Task: estimate the PBE+D3(BJ) result for a two-dimensional (2D) nanosheet of Pt2STe (space group R3m) (3 layers).
Answer: cleavage energy 0.98 J m⁻²

Task: estimate the PBE+D3(BJ) result for a two-dimensional (2D) nanosheet of Hf2TiS6 (space group C2/m) (1 layer).
Answer: cleavage energy 0.43 J m⁻²

Q: What does PBE+D3(BJ) give for a two-dimensional (2D) nanosheet of TlGaSeTe (space group P3m1) (1 layer)?
A: The cleavage energy is 0.31 J m⁻².

Task: estimate the PBE+D3(BJ) result for a two-dimensional (2D) nanosheet of diantimony triselenide (space group Pnma) (2 layers).
Answer: cleavage energy 0.55 J m⁻²

Task: estimate the PET-OMat-S+D3(BJ) (machine-learned potential) result for a two-dimensional (2D) nanosheet of WMoSe3Te (space group Pmn21) (1 layer).
Answer: cleavage energy 0.57 J m⁻²

Task: estimate the PBE+D3(BJ) result for a two-dimensional (2D) nanosheet of MoReS4 (space group Pm) (1 layer).
Answer: cleavage energy 0.58 J m⁻²

Task: estimate the rev-vdW-DF2 result for a sheet of orthorhombic GeS (space group Pnma) (2 layers).
Answer: cleavage energy 0.52 J m⁻²

Task: estimate the LDA result for a two-dimensional (2D) nanosheet of MnFeCl4 (space group C2/m) (1 layer).
Answer: cleavage energy 0.22 J m⁻²

Task: estimate the PBE+D3(BJ) result for a two-dimensional (2D) nanosheet of HfSnS4 (space group C2/m) (2 layers).
Answer: cleavage energy 0.35 J m⁻²

Q: What does PBE+D3(BJ) give for a two-dimensional (2D) nanosheet of CdGeCl6 (space group R3) (2 layers)?
A: The cleavage energy is 0.18 J m⁻².

Task: estimate the rev-vdW-DF2 result for a two-dimensional (2D) nanosheet of orthorhombic germanium(II) selenide (1 layer).
Answer: cleavage energy 0.48 J m⁻²

Task: estimate the optB88-vdW result for a sheet of NbSnS4 (space group P2/m) (2 layers).
Answer: cleavage energy 0.40 J m⁻²